DFT results

[AM05] quaternary Heusler CoFeVSi: density of states within about 0.2 eV of the Fermi level = 0.595 states/eV per atom, mean Fermi velocity = 1.890 10⁵ m/s, spin polarisation near the Fermi level = 81.74 %, largest spin moment on one atom = 1.038 μB
[r²SCAN] rock-salt TiC (space group Fm-3m), +2% uniaxial strain along [111], other dimensions held: density of states within about 0.2 eV of the Fermi level = 0.133 states/eV per atom, energy relative to the unstrained cell = 6.098 meV/atom, uniaxial stress, positive in tension = 9.760 GPa
[HSE12s] AlW3Nb2 (space group R-3m): density of states within about 0.2 eV of the Fermi level = 0.454 states/eV per atom
[vdW-DF-C09] RhRuBa2Ge2 (space group P-4m2): density of states within about 0.2 eV of the Fermi level = 0.567 states/eV per atom, shear modulus (Hill average) = 25.09 GPa, Young's modulus (Hill average) = 62.80 GPa, elastic constant C11 = 125.8 GPa, elastic constant C12 = 45.91 GPa, elastic constant C13 = 21.29 GPa